Calculated properties

At the r2SCAN meta-GGA level, tetragonal Fe2 In3 Y12 (space group I4/mmm) shows a volume of the conventional unit cell (Z = 2) of 960.5 Å³.
According to HSE06 hybrid DFT, monoclinic Cd1 La2 O9 Ti2 Zn1 (space group P2_1/c) has a volume of the conventional unit cell of 715.2 Å³ and a number of formula units Z of 4.
At the rVV10 level, monoclinic Hf1 S6 Ti2 (space group C2/m) shows a volume of the conventional unit cell (Z = 2) of 372.7 Å³.
According to r2SCAN+rVV10, tetragonal Ca1 N1 Ni1 (space group P4_2/mmc) has a volume of the conventional unit cell (Z = 2) of 86.71 Å³.
According to rVV10, tetragonal Ge2 O6 Pb3 Zn1 (space group P4mm) has a volume of the conventional unit cell (Z = 1) of 212.9 Å³.
According to MACE-MPA-0 (machine-learned potential), tetragonal Nb1 O6 Pb2 Zr1 (space group I4mm) has a volume of the conventional unit cell (Z = 2) of 295.7 Å³.
According to r2SCAN+rVV10, orthorhombic K2 N4 O3 (space group Pca2_1) has a volume of the conventional unit cell of 528.8 Å³ and a number of formula units Z of 4.
At the PET-OMat-S (machine-learned potential) level, tetragonal Pb1 Sn4 (space group I4/m) shows a volume of the conventional unit cell (Z = 2) of 289.4 Å³.
According to DFT-LDA, cubic Au1 Sb1 Sr2 (space group Fm-3m) has a volume of the conventional unit cell of 447.7 Å³ and a number of formula units Z of 4.
According to SevenNet-0 (machine-learned potential), hexagonal Ir1 La3 Ni2 Zn3 (space group P-62m) has a volume of the conventional unit cell (9 atoms) of 181.3 Å³.
At the DFT (PBE) level, hexagonal Al1 Co2 Cu2 In1 (space group P-6m2) shows a volume of the conventional unit cell of 81.02 Å³ and a number of formula units Z of 1.
At the r2SCAN meta-GGA level, NiIr3Be2 (space group Cmcm) shows a volume of the conventional unit cell of 274.8 Å³, a number of formula units Z of 4 and a volume per atom of 11.45 Å³.
According to r2SCAN meta-GGA, rhombohedral Ca1 Hf3 Lu4 N8 (space group R-3m) has a volume of the conventional unit cell (hexagonal axes, 48 atoms) of 604.8 Å³.
At the PET-OMat-S (machine-learned potential) level, monoclinic Au4 Ca1 P4 Sr3 (space group C2/m) shows a volume of the conventional unit cell of 552.8 Å³ and a number of formula units Z of 2.
At the DFT (PBE) level, trigonal Al1 Bi2 In1 (space group P3m1) shows a volume of the conventional unit cell of 146.3 Å³ and a number of formula units Z of 1.
According to DFT (PBE), tetragonal O6 Ru1 Sn1 Sr2 (space group P4/mcc) has a volume of the conventional unit cell (20 atoms) of 265.2 Å³.
According to PET-OMat-S (machine-learned potential), MgZnGe (space group P63/mmc) has a volume of the conventional unit cell (Z = 2) of 113.8 Å³ and a volume per atom of 18.97 Å³.
According to DFT-LDA, monoclinic Ge1 Si2 Sn1 (space group Cm) has a volume of the conventional unit cell of 562.3 Å³ and a number of formula units Z of 6.
At the DFT (PBEsol) level, cubic Mo1 Nb1 Pd1 Ta1 (space group F-43m) shows a volume of the conventional unit cell of 260.6 Å³ and a number of formula units Z of 4.
At the r2SCAN+U level, monoclinic Ag2 Ni1 O4 Pd1 (space group P2/m) shows a volume of the conventional unit cell (8 atoms) of 99.68 Å³ and a volume per atom of 12.46 Å³.
At the optB88-vdW level, cubic perovskite PbSnO3 (space group Pm-3m) shows a volume of the conventional unit cell of 71.27 Å³, a number of formula units Z of 1 and a volume per atom of 14.25 Å³.
According to SevenNet-0 (machine-learned potential), fluorite-type PtAl2 (space group Fm-3m) has a volume of the conventional unit cell (Z = 4) of 210.4 Å³ and a volume per atom of 17.54 Å³.
According to rVV10, paraelectric CsH2PO4 has a volume of the conventional unit cell of 229.1 Å³ and a number of atoms in the cell of 16.
At the r2SCAN meta-GGA level, Zr4CN3 (space group Pm-3m) shows a volume of the conventional unit cell of 98.43 Å³ and a number of formula units Z of 1.
According to r2SCAN+U, hexagonal Be2 Co1 Cu1 O4 (space group P6_3/mmc) has a volume of the conventional unit cell (Z = 2) of 132.8 Å³.
At the SevenNet-0 (machine-learned potential) level, monoclinic Al2 Cl1 Cu1 Se3 (space group Cm) shows a volume of the conventional unit cell of 346.2 Å³, a number of formula units Z of 2 and a volume per atom of 24.73 Å³.
According to r2SCAN+rVV10, orthorhombic Ce1 Nb2 Sb4 (space group Pbcm) has a volume of the conventional unit cell of 703.6 Å³, a number of formula units Z of 4 and a volume per atom of 25.13 Å³.
At the MACE-MPA-0+D3(BJ) (machine-learned potential) level, orthorhombic O3 Sr1 (space group Aea2) shows a volume of the conventional unit cell (16 atoms) of 231.2 Å³.
At the PET-OMat-S (machine-learned potential) level, Ca2TiVO6 (space group P4/mmm) shows a volume of the conventional unit cell of 115.8 Å³ and a number of atoms in the cell of 10.
According to r2SCAN meta-GGA, cubic Cu1 In3 Y4 (space group Im-3m) has a volume of the conventional unit cell of 406.2 Å³ and a number of atoms in the cell of 16.
At the DFT (PBEsol) level, WMoSi4 (space group P2) shows a volume of the conventional unit cell of 239.6 Å³, a number of formula units Z of 3 and a volume per atom of 13.31 Å³.
According to r2SCAN+U, K2MnP4O12 (space group Cc) has a volume of the conventional unit cell (76 atoms) of 1073 Å³.